Crystal & Symmetry & Functional & Remark & Result \\
\hline
MnFeRe2O8 & Cm & r²SCAN+U & - & net moment per formula unit 0.00 μB \\
monoclinic MnPtSe2S2 & P2/m, No. 10 & r²SCAN & not the ground state & total spin moment 3.0 μB per formula unit \\
tetragonal magnesium manganese titanium oxide (Mg4Mn2TiO8) & I4/mmm, No. 139 & r²SCAN+U & - & total spin moment 0.00 μB per formula unit \\
orthorhombic (SeOF3)(AsF6) & Pnma, No. 62 & r²SCAN+rVV10 & - & magnetic moment 0.00 μB/formula unit \\
cubic MoSCl & F-43m, No. 216 & r²SCAN & - & total magnetic moment 0.00 μB per formula unit \\
tetragonal palladium difluoride & - & r²SCAN & - & net magnetisation per formula unit 0.00 μB \\
cubic intermetallic Fe3Co4In & Im-3m, No. 229 & PBEsol & - & net magnetisation per formula unit 14.23 μB \\
BaAg3Ge2 & P6/mmm & r²SCAN & - & magnetic moment 0.00 μB per formula unit \\